{"compound": "tetragonal ordered BeSn₀.₅Si₀.₅As₂", "space_group": "I4̄", "method": "r²SCAN", "strongest Raman line [cm-1]": 199, "strongest Raman line percent of area": 39, "strongest Raman line efficiency [×10⁻⁹ per cm per sr]": 9600, "total Raman efficiency [×10⁻⁹ per cm per sr]": 24000, "mean electronic permittivity": 10.59}
{"compound": "orthorhombic NiFe₃O₆", "space_group": "Cmmm", "method": "r²SCAN", "remark": "not the ground state", "mean distance to the nearest neighbour [Å]": 1.870}